Q: What does PBE give for AuAlSb4O12 in P2/m?
A: The electronic DOS in a window of about ±0.4 eV centered on the Fermi energy is 0.100 states/eV per atom.

Task: estimate the PBEsol result for Ti2AlB6 in R-3m.
Answer: electronic DOS in a window of about ±0.4 eV centered on the Fermi energy 0.177 states/eV per atom, shear modulus (VRH average) 219.6 GPa, Young's modulus (Voigt–Reuss–Hill average) 505.6 GPa, maximum phonon frequency at Γ (simulation cell) 952.8 cm⁻¹, mixing enthalpy with respect to P6/mmm TiB2 and P6/mmm AlB2 27.84 meV atom⁻¹ and ν (Hill average) 0.151

Q: What does TPSS give for Ag substituting for Pd in PtPdSi in F-43m (1 in 8) (remark: doubtful)?
A: The electronic DOS in a window of about ±0.4 eV centered on the Fermi energy is 0.408 states/eV per atom.

Q: What does PBEsol give for hexagonal C2TaV in P-6?
A: The electronic DOS in a window of about ±0.4 eV centered on the Fermi energy is 0.509 states/eV per atom.